Simulation summary

At the LAK level, trigonal SrAl2Si2 [No. 164] shows a volume of the conventional unit cell (5 atoms) of 114.1 Å³ and a volume per atom of 22.83 Å³.

At the r2SCAN+rVV10 level, triclinic Ca11CdW2O12F12 [No. 1] shows a volume of the conventional unit cell (38 atoms) of 511.1 Å³.

According to r2SCAN+U+rVV10, triclinic VMoF8 [No. 2] has a volume of the conventional unit cell of 125.8 Å³, a number of formula units Z of 1 and a volume per atom of 12.58 Å³.

At the r2SCAN+rVV10 level, monoclinic La2MgPtSe5 [No. 14] shows a volume of the conventional unit cell of 910.4 Å³, a number of formula units Z of 4 and a volume per atom of 25.29 Å³.

According to r2SCAN, orthorhombic Rb2ZnMn2Se4 [No. 72] has a volume of the conventional unit cell (36 atoms) of 991.1 Å³ and a volume per atom of 27.53 Å³.

According to r2SCAN, tetragonal Zr4FeRh [No. 97] has a volume of the conventional unit cell of 234.2 Å³ and a number of formula units Z of 2.

According to r2SCAN+rVV10, monoclinic CsCu2I2Br [No. 11] has a volume of the conventional unit cell (12 atoms) of 384.8 Å³ and a volume per atom of 32.07 Å³.

According to HSEsol, tetragonal ZnIn16Ge7Te32 [No. 82] has a volume of the conventional unit cell (112 atoms) of 3914 Å³.

At the MACE-MPA-0 (machine-learned potential) level, HgZn2SSe2 [Imm2] shows a volume of the conventional unit cell (12 atoms) of 296.6 Å³ and a volume per atom of 24.72 Å³.

At the r2SCAN level, tetragonal CsInH4 [No. 123] shows a volume of the conventional unit cell of 97.44 Å³ and a number of formula units Z of 1.

At the HSE06 level, YCuS2 [R-3m] shows a volume of the conventional unit cell (hexagonal axes) of 306.5 Å³ and a number of atoms in the cell of 12.

At the r2SCAN+SOC level, MgAuZn2Se4 [I-42m] shows a volume of the conventional unit cell (16 atoms) of 387.2 Å³.

At the PET-OMat-S (machine-learned potential) level, orthorhombic CaCdZn2O4 [No. 38] shows a volume of the conventional unit cell of 247.3 Å³ and a number of atoms in the cell of 16.

At the PET-MAD-S 1.6 (machine-learned potential) level, trigonal Si6Sn3GeC2 [No. 143] shows a volume of the conventional unit cell (12 atoms) of 230.3 Å³.

According to HSE06, orthorhombic ZnGaAlAs2Se [No. 31] has a volume of the conventional unit cell of 276.0 Å³ and a number of atoms in the cell of 12.

According to r2SCAN+rVV10, orthorhombic V3PdSb3 [No. 40] has a volume of the conventional unit cell (Z = 4) of 545.2 Å³.

According to CHGNet 0.3.0 (machine-learned potential), orthorhombic K2SeOF4 [No. 63] has a volume of the conventional unit cell of 546.2 Å³ and a number of atoms in the cell of 32.

According to SevenNet-l3i5 (machine-learned potential), tetragonal ordered SrIn0.8Al0.2 [No. 123] has a volume of the conventional unit cell (10 atoms) of 330.9 Å³.

According to CHGNet 0.3.0 (machine-learned potential), orthorhombic LaFe2AlO6 [No. 44] has a volume of the conventional unit cell of 226.0 Å³ and a number of formula units Z of 2.

According to r2SCAN+D3(BJ), N [P63/mmc] (remark: doubtful: two programs disagree under rev-vdW-DF2) has a volume of the conventional unit cell of 80.42 Å³ and a number of atoms in the cell of 4.

At the r2SCAN+rVV10 level, LiMg2Hg2AlS6 [P1] shows a volume of the conventional unit cell of 538.1 Å³, a number of atoms in the cell of 24 and a volume per atom of 22.42 Å³.

At the r2SCAN+U level, orthorhombic AgCrO4 [No. 63] shows a volume of the conventional unit cell of 339.6 Å³, a number of formula units Z of 4 and a volume per atom of 14.15 Å³.

At the r2SCAN level, tetragonal CaPdGa2Pb [No. 107] shows a volume of the conventional unit cell of 220.8 Å³, a number of formula units Z of 2 and a volume per atom of 22.08 Å³.

At the r2SCAN level, tetragonal Ba2In2O5 [No. 121] shows a volume of the conventional unit cell (18 atoms) of 313.0 Å³.